With optB88-vdW, we obtain for ordered GeS$_{0.5}$Se$_{0.5}$ (P2$_1$/m, no. 11) a cell volume of 192.8 Å³, a number of atoms in the cell of 8 and a volume per atom of 24.10 Å³.
Calculations on LaLuO$_2$ (R-3m, no. 166) with r²SCAN yield a cell volume (hexagonal axes, 12 atoms) of 180.6 Å³ and a volume per atom of 15.05 Å³.
Calculations on MgZnO2 (P-4m2) with r²SCAN yield a unit cell volume (4 atoms) of 47.22 Å³.
With MACE-MPA-0+D3(BJ) (machine-learned potential), we obtain for GaAlS$_3$ (Pmn2$_1$, no. 31) a volume of the unit cell (10 atoms) of 225.8 Å³.
With r2SCAN+rVV10, we obtain for K$_{11}$Cd$_2$Sb$_5$ (P-1, no. 2) a unit cell volume (36 atoms) of 1363 Å³.
With PET-OMAD-S (machine-learned potential), we obtain for CsPbIBr$_2$ (cesium lead iodide dibromide) (Cmc2$_1$, no. 36) a cell volume (Z = 4) of 795.0 Å³.
Calculations on fluorite-type barium bromide with PBEsol+D3 yield a volume of the conventional unit cell of 436.7 Å³ and a number of formula units Z of 4.
Calculations on Gd$_2$MgO$_4$ (P6$_3$/mmc, no. 194) with r²SCAN yield a volume of the conventional unit cell of 189.8 Å³ and a number of atoms in the cell of 14.